DFT results

Crystal	Symmetry	Method	Remark	Result	lab value
Co5IrGa6	Cmmm	DFT (r2SCAN)	-	shear modulus 81.8 GPa; Young's modulus 215 GPa; Poisson ratio 0.31; density 10.3 g/cm³; hydrostatic bulk modulus 189 GPa; universal anisotropy index 0.87	-
monoclinic Mg₂RhAu₃ intermetallic	Pm, no. 6	DFT (r2SCAN)	-	mean Bader charge (Mg) 1.62 e; mean Bader charge (Rh) -0.68 e; mean Bader charge (Au) -0.85 e	-
C-type InP3O9	Cc	DFT (r2SCAN)	-	shear modulus 37.2 GPa; Young's modulus 89.7 GPa; Poisson ratio 0.21; density 3.38 g/cm³; hydrostatic bulk modulus 49.9 GPa; universal anisotropy index 0.39	InP3O9 (monoclinic, Cc): density 3.44 g/cm³ (calculated from lattice parameters)
monoclinic strontium silver antimonide Sr₂AgSb₂	C2/m, no. 12	r2SCAN+rVV10	-	plasma frequency 0.62 eV; rms Fermi velocity 3.19 ×10⁵ m/s; resistivity times mean free path 474 ×10⁻¹⁶ Ω m²; lowest plasma frequency 0.37 eV; highest plasma frequency 0.80 eV; resistivity times mean free path along best axis 344 ×10⁻¹⁶ Ω m²	-
orthorhombic rubidium molybdenum nitride Rb₃MoN₃	Cmcm, no. 63	DFT (r2SCAN)	-	field gradient Vzz (Mo) 4.86 ×10²¹ V/m²; field gradient's asymmetry (Mo) 0.51; quadrupole coupling size (Mo) 2.58 MHz; highest NQR line (Mo) 0.741 MHz	-
cubic NbCr₄Al intermetallic	F-43m, no. 216	DFT (r2SCAN)	-	elastic constant (C11) 337 GPa; elastic constant (C12) 165 GPa; elastic constant (C44) 110 GPa	-
orthorhombic barium mercury sulfide Ba₂HgS₅	Pnma, no. 62	r2SCAN+rVV10 and r2SCAN	-	electron Frohlich coupling 2.15; electron polaron binding 54 meV; electron polaron mass 1.5 m_e; hole Frohlich coupling 3.48; hole polaron binding 88 meV; hole polaron mass 5.7 m_e	-
cubic CoCr₂O₄(100) with a FeB-type TiB(001) overlayer	-	r2SCAN+rVV10	-	shortest distance across 2.00 Å; interface dipole -1.59 eV	-
tetragonal Ge1 Mn1 Sb2	I-42d, no. 122	r2SCAN+rVV10	-	net moment 0.00 μB per atom	-
CsAg2YCl6	R-3	DFT (PBEsol)	without LO-TO splitting	top optical phonon 251 cm⁻¹	-
tetragonal thorium osmium germanide ThOs₂Ge₂	I4/mmm, no. 139	DFT (r2SCAN)	-	states at the Fermi level 0.50 per eV per atom	-
tetragonal RhZn₄ intermetallic	I4/m, no. 87	DFT (r2SCAN)	-	plasma frequency 5.96 eV; rms Fermi velocity 7.72 ×10⁵ m/s; resistivity times mean free path 10.9 ×10⁻¹⁶ Ω m²; lowest plasma frequency 5.88 eV; highest plasma frequency 6.11 eV; resistivity times mean free path along best axis 10.3 ×10⁻¹⁶ Ω m²	-